Computed values

RbCdBiBr₆ (P312); DD-RSH-CAM; calculated smallest direct gap 5.588 eV
KLi₂Cu₃P₂ (R3̄m); r²SCAN; calculated smallest direct gap 0.332 eV
ScGa5N6 (P-4m2), on the lattice of ScAl5N6; r²SCAN50; calculated smallest direct gap 6.545 eV
CaTiPb2O6 (P4mm), on the lattice of BaTiPb2O6; LDA; calculated smallest direct gap 1.352 eV
C₃S₂ (Cmce), at 2 GPa; r²SCAN; calculated smallest direct gap 1.809 eV
La₃Au₃SbAs₂H₃ (R3); r²SCAN0; calculated smallest direct gap 1.778 eV
Zn₆SSeTe₄ (P3m1); r²SCAN+D3(BJ)-ATM; calculated smallest direct gap 1.030 eV
C₆H₁₀O₆ (C2), at 2 GPa; GW (G0W0 from HSE06); calculated smallest direct gap 8.324 eV
Ga₃As₂Sb (P31m); rSCAN (remark: doubtful: the gap is so narrow that the bands may be crossed or inverted); calculated smallest direct gap 0.058 eV
InGaBi₂O₈ (P1̄); HSE; calculated smallest direct gap 1.230 eV; hole mass (harmonic mean over directions) 1.491 m_e
InGa₇Se₆S₂ (P3m1), +1% uniaxial strain along [11-20]; HSE06+D3(BJ); calculated smallest direct gap 1.668 eV; energy relative to the unstrained cell 0.676 meV/atom; uniaxial stress, positive in tension 0.921 GPa
AgHSe (Aem2), +3% biaxial strain in the (100) plane; r²SCAN+rVV10; calculated smallest direct gap 2.055 eV